Computed values

Sn$_3$CuIr$_4$La$_2$ (space group P$\bar{4}$m2, No. 115) | r2SCAN | unit cell volume: 209.9 Å³ | number of formula units Z: 1
VAg$_2$BaSeS$_3$ (space group P1, No. 1) | PBEsol | unit-cell volume: 185.1 Å³ | number of atoms in the cell: 8
CsCl$_3$ (space group R$\bar{3}$m, No. 166) | HSE06+D3 | unit cell volume (hexagonal axes): 371.6 Å³ | number of atoms in the cell: 12 | volume per atom: 30.97 Å³
Mn3FeB3C (space group Pm) | PET-OMat-S (machine-learned potential) | volume of the unit cell (8 atoms): 64.97 Å³ | volume per atom: 8.121 Å³
InNaRbBr$_3$ (space group P2$_1$/m, No. 11) | r²SCAN+rVV10 | cell volume V: 454.7 Å³ | number of atoms in the cell: 12 | volume per atom: 37.89 Å³
cubic perovskite PbBaO$_3$ | PBE | unit cell volume: 82.34 Å³ | number of formula units Z: 1 | volume per atom: 16.47 Å³
HfK$_2$Br$_6$ (space group P2$_1$/c, No. 14) | r²SCAN+rVV10 | cell volume (18 atoms): 576.4 Å³
C11b Ni$_2$Ta | r²SCAN+rVV10 | unit-cell volume: 76.68 Å³ | number of atoms in the cell: 6
In$_3$BiPAs$_3$ (space group Amm2, No. 38) | PET-MAD-S 1.6 (machine-learned potential) | cell volume V (16 atoms): 476.2 Å³
ReAgO$_4$ (space group I4$_1$/amd, No. 141) | r2SCAN | cell volume (Z = 4): 380.4 Å³
cubic barium hafnium manganese oxide Ba₂HfMnO₆ (space group Fm3̄m) | PBEsol (remark: not the ground state) | unit-cell volume: 511.9 Å³ | number of atoms in the cell: 40
ZnAs2 (space group I4122) | PBEsol | unit cell volume (Z = 4): 249.7 Å³